Computed values

Calculations on Sr4Al6O12Te (I-43m) with r2SCAN with independent particles and HSE06's gap, at 589 nm yield a birefringence at 589 nm, if that lies below the direct gap of 0.000 and a refractive index at 589 nm, if that lies below the direct gap of 1.77. Calculations on Sc2TaMoC4 (P2/m) with r2SCAN yield a density of 7.56 g/cm³, a cohesive energy of 7.14 eV/atom and a states at Fermi level of 0.307 per eV per atom. Calculations on Tl2AgBSe4 (P-1) with PBEsol yield a density of 7.07 g/cm³. Calculations on KFe3OF8 (P4/mmm) with r2SCAN+U yield a density of 3.48 g/cm³. With r2SCANh, we obtain for lithium magnesium aluminum sulfide (LiMg2AlS4) (Pmn21) a calculated band gap of 5.14 eV. As measured, LiClO4 (orthorhombic, Pnma) has a density of 2.428 g/cm³. Calculations on lithium perchlorate (I41/amd) with rev-vdW-DF2 yield a density of 2.47 g/cm³. With PBE, we obtain for the (100) orthorhombic copper germanium selenide surface (10.1 Å film) a surface ionization energy of 4.97 eV. Calculations on RuCo6Ni intermetallic (Pm) with MACE-MPA-0 (machine-learned potential) (remark: without LO-TO splitting) yield a highest zone-center phonon frequency of 235 cm⁻¹. With PET-OMat-S (machine-learned potential), we obtain for PdPtTe2 (Pm) a formation energy of -0.29 eV per atom. With PBEsol, with polar phonons by Feynman's polaron, we obtain for Na2PbMgO4 (P2/m) a mass of the electrons' large polaron of 0.385 mₑ. With r2SCAN, we obtain for chromium carbodiimide (C2/m) a net magnetic moment of 0.00 μB per atom. With PBE, we obtain for beta-tin (+1.5% biaxial strain in the (001) plane) a lowest optical phonon at the zone centre (negative if imaginary) of 31.67 cm⁻¹.